Computed values

* calcium orthostannate (Pbam), temperature: 300, grain: 20: DFT (r2SCAN) lattice thermal conductivity along [001] at 300 K obtained by solving the BTE with r2SCAN force constants 17.01 W/(m·K)
* PbMgSi2O6 (C2/c), temperature: 300: DFT (r2SCAN) lattice thermal conductivity along [001] at 300 K obtained by solving the BTE with r2SCAN force constants 5.67 W/(m·K)
* DySi3O (R-3m), temperature: 300: r²SCAN+rVV10 lattice thermal conductivity along [001] at 300 K obtained by solving the BTE with r2SCAN force constants 4.53 W/(m·K)
* Be2SiO4 (I-42d), temperature: 300: DFT (r2SCAN) lattice thermal conductivity along [001] at 300 K obtained by solving the BTE with r2SCAN force constants 84.59 W/(m·K), κ_lat/α_linear (r2SCAN, 300 K) 22.44 MW/m
* Sr3MgSi2O8 (C2/c), temperature: 300: DFT (r2SCAN) lattice thermal conductivity along [001] at 300 K obtained by solving the BTE with r2SCAN force constants 1.97 W/(m·K)
* Cs7NbBi2Sb2 (Pmn21), temperature: 300: r²SCAN+rVV10 lattice thermal conductivity along [001] at 300 K obtained by solving the BTE with r2SCAN force constants 0.21 W/(m·K)
* GeSiO4 (Cmmm), temperature: 300, grain: 20: DFT (r2SCAN) lattice thermal conductivity along [001] at 300 K obtained by solving the BTE with r2SCAN force constants 68.59 W/(m·K)
* Sn2SeS (Pmc21), temperature: 300: r²SCAN+rVV10 lattice thermal conductivity along [001] at 300 K obtained by solving the BTE with r2SCAN force constants 1.10 W/(m·K)